Calculated properties

Formula  Symmetry  Method  Remark  Result
Cu3La4LiO4Se4  P-42m  DFT-r2SCAN  -  magnetic moment 0.00 μB per formula unit
LiErMgWN4  Pc  DFT-r2SCAN  4f moments left out  total spin moment per formula unit 0.00 μB
CoNi7  Fm-3m  TM  -  net magnetic moment 6.15 μB per formula unit
RhLa2I2  R-3m  r²SCAN+rVV10  -  net moment per formula unit 0.00 μB
V2CrB6  P6/mmm  DFT-PBEsol  the magnetic order is undecided  total spin moment 0.00 μB/formula unit
ZnTi4B4  Immm  DFT-r2SCAN  -  magnetic moment per formula unit 0.00 μB
Sn2Se3  R-3m  r²SCAN+rVV10  -  magnetic moment 0.00 μB per formula unit
CuCo3(PO4)4  Pm  r²SCAN+U  -  net moment per formula unit 0.00 μB
Mn4FeB5  Pnma  DFT-r2SCAN  -  total spin moment per formula unit 10.2 μB
PtZr3C  Cmcm  DFT-r2SCAN  -  total magnetic moment per formula unit 0.00 μB
AlB2-type VB2  P6/mmm  DFT-PBE  -  magnetic moment per formula unit 0.00 μB
VU2S6  P2_1/c  DFT-r2SCAN  -  total spin moment 5.00 μB per formula unit
Nb2Li5O8  P1  DFT-r2SCAN  the magnetic order is undecided  magnetic moment per formula unit 1.00 μB
MoTiNbO6  P3m1  r²SCAN+rVV10  doubtful: a missing or small moment may come from starting with too little spin, or none  magnetic moment 0.00 μB/formula unit
NbVO4  Cmmm  DFT-PBEsol  other calculations of this phase find no net moment  magnetic moment 1.81 μB/formula unit
TaCoCr  P3m1  RPBE  another spin order may be lower  net magnetic moment 3.24 μB/formula unit
AuSrSb  P6_3/mmc  DFT-r2SCAN  -  total spin moment 0.00 μB/formula unit
CuLi3O2  R-3m  DFT-r2SCAN  -  total spin moment per formula unit 0.00 μB
B1 FeO  -  LAK  other calculations of this phase find no net moment  net moment m per formula unit 4.0 Bohr magnetons
NbAgS2  P6_3/mmc  r²SCAN+rVV10  -  total magnetic moment 0.00 μB/formula unit
CdPr3C  Pm-3m  DFT-PBE  another spin order may be lower  total magnetic moment 7.17 μB per formula unit
CrS  P4_2/mmc  DFT-r2SCAN  -  magnetic moment 0.00 μB per formula unit
FeCu16La7O32  C2  DFT-HSE06  the magnetic order is undecided  magnetic moment 3.00 μB per formula unit
HfV2SnS8  P2/m  r²SCAN+D3(BJ)  another spin order may be lower  total spin moment per formula unit 2.02 μB